When HfZr3Zn4 in #123 is calculated with r²SCAN, the σ_abs/V for a small spherical nanoparticle in water at λ = 400–700 nm is 13 μm²/μm³ and the σ_abs/V for a small spherical nanoparticle in water at λ = 700–1350 nm is 4.4 μm²/μm³.

We ran r²SCAN on CaNiAl3 in #11 and found that its σ_abs/V for a small spherical nanoparticle in water at λ = 400–700 nm is 17 μm²/μm³ and its σ_abs/V for a small spherical nanoparticle in water at λ = 700–1350 nm is 5.4 μm²/μm³.

When NbCrMn4 in #216 is calculated with r²SCAN, the σ_abs/V for a small spherical nanoparticle in water at λ = 400–700 nm is 11 μm²/μm³ and the σ_abs/V for a small spherical nanoparticle in water at λ = 700–1350 nm is 3.6 μm²/μm³.

We ran r²SCAN on LaZn11Ge in C2/m and found that its σ_abs/V for a small spherical nanoparticle in water at λ = 400–700 nm is 8.8 μm²/μm³ and its σ_abs/V for a small spherical nanoparticle in water at λ = 700–1350 nm is 2.6 μm²/μm³.

When Ni4Pt5 in #139 is calculated with r²SCAN, the σ_abs/V for a small spherical nanoparticle in water at λ = 400–700 nm is 13 μm²/μm³ and the σ_abs/V for a small spherical nanoparticle in water at λ = 700–1350 nm is 3.0 μm²/μm³.

When Dy3PbC in #221 is calculated with r²SCAN, the σ_abs/V for a small spherical nanoparticle in water at λ = 400–700 nm is 14 μm²/μm³ and the σ_abs/V for a small spherical nanoparticle in water at λ = 700–1350 nm is 4.0 μm²/μm³.

When Y3Mg3CuAuAl in #174 is calculated with r²SCAN, the σ_abs/V for a small spherical nanoparticle in water at λ = 400–700 nm is 23 μm²/μm³ and the σ_abs/V for a small spherical nanoparticle in water at λ = 700–1350 nm is 5.1 μm²/μm³.

When CaCu6Ga4 in #187 is calculated with r²SCAN, the σ_abs/V for a small spherical nanoparticle in water at λ = 400–700 nm is 22 μm²/μm³ and the σ_abs/V for a small spherical nanoparticle in water at λ = 700–1350 nm is 2.7 μm²/μm³.

When TiW in Pmmn is calculated with r²SCAN, the σ_abs/V for a small spherical nanoparticle in water at λ = 400–700 nm is 13 μm²/μm³ and the σ_abs/V for a small spherical nanoparticle in water at λ = 700–1350 nm is 5.0 μm²/μm³.

When Zn16Al13 in I-43m is calculated with r²SCAN, the σ_abs/V for a small spherical nanoparticle in water at λ = 400–700 nm is 3.1 μm²/μm³ and the σ_abs/V for a small spherical nanoparticle in water at λ = 700–1350 nm is 1.0 μm²/μm³.

When Zn2Ga2Sn in #139 is calculated with r²SCAN, the σ_abs/V for a small spherical nanoparticle in water at λ = 400–700 nm is 4.3 μm²/μm³ and the σ_abs/V for a small spherical nanoparticle in water at λ = 700–1350 nm is 1.4 μm²/μm³.

When BaIrGa4 in #51 is calculated with r²SCAN, the σ_abs/V for a small spherical nanoparticle in water at λ = 400–700 nm is 15 μm²/μm³ and the σ_abs/V for a small spherical nanoparticle in water at λ = 700–1350 nm is 5.6 μm²/μm³.

When Ba2GaN in #62 is calculated with r2SCAN+rVV10, the σ_abs/V for a small spherical nanoparticle in water at λ = 400–700 nm is 20 μm²/μm³ and the σ_abs/V for a small spherical nanoparticle in water at λ = 700–1350 nm is 16 μm²/μm³.

When AuIn2Te4 in #156 is calculated with r2SCAN+rVV10, the σ_abs/V for a small spherical nanoparticle in water at λ = 400–700 nm is 11 μm²/μm³ and the σ_abs/V for a small spherical nanoparticle in water at λ = 700–1350 nm is 7.5 μm²/μm³.

When Y3Ni2Cu4 in #12 is calculated with r²SCAN, the σ_abs/V for a small spherical nanoparticle in water at λ = 400–700 nm is 18 μm²/μm³ and the σ_abs/V for a small spherical nanoparticle in water at λ = 700–1350 nm is 5.3 μm²/μm³.

We ran r²SCAN on Y2Rh5AgGe2 in #127 and found that its σ_abs/V for a small spherical nanoparticle in water at λ = 400–700 nm is 17 μm²/μm³ and its σ_abs/V for a small spherical nanoparticle in water at λ = 700–1350 nm is 4.4 μm²/μm³.

When Ba3InTe2O9 in #164 is calculated with r²SCAN, the σ_abs/V for a small spherical nanoparticle in water at λ = 400–700 nm is 11 μm²/μm³ and the σ_abs/V for a small spherical nanoparticle in water at λ = 700–1350 nm is 5.8 μm²/μm³.

When La2Rh4Ga3 in #64 is calculated with r²SCAN, the σ_abs/V for a small spherical nanoparticle in water at λ = 400–700 nm is 14 μm²/μm³ and the σ_abs/V for a small spherical nanoparticle in water at λ = 700–1350 nm is 4.9 μm²/μm³.

When Sr6RhPd in #12 is calculated with r2SCAN+rVV10, the σ_abs/V for a small spherical nanoparticle in water at λ = 400–700 nm is 44 μm²/μm³ and the σ_abs/V for a small spherical nanoparticle in water at λ = 700–1350 nm is 8.3 μm²/μm³.

We ran r²SCAN on MgNi4P3 in #123 and found that its σ_abs/V for a small spherical nanoparticle in water at λ = 400–700 nm is 18 μm²/μm³ and its σ_abs/V for a small spherical nanoparticle in water at λ = 700–1350 nm is 8.1 μm²/μm³.

We ran r²SCAN on FeIr4Zn2Ge in #123 and found that its σ_abs/V for a small spherical nanoparticle in water at λ = 400–700 nm is 11 μm²/μm³ and its σ_abs/V for a small spherical nanoparticle in water at λ = 700–1350 nm is 4.5 μm²/μm³.

When Nb4MoSb4 in #87 is calculated with r²SCAN, the σ_abs/V for a small spherical nanoparticle in water at λ = 400–700 nm is 12 μm²/μm³ and the σ_abs/V for a small spherical nanoparticle in water at λ = 700–1350 nm is 4.6 μm²/μm³.

We ran r²SCAN on MgPd4Pt3 in #12 and found that its σ_abs/V for a small spherical nanoparticle in water at λ = 400–700 nm is 15 μm²/μm³ and its σ_abs/V for a small spherical nanoparticle in water at λ = 700–1350 nm is 3.1 μm²/μm³.

When Sr3Fe2GeO9 in #164 is calculated with r2SCAN+U, the σ_abs/V for a small spherical nanoparticle in water at λ = 400–700 nm is 16 μm²/μm³ and the σ_abs/V for a small spherical nanoparticle in water at λ = 700–1350 nm is 11 μm²/μm³.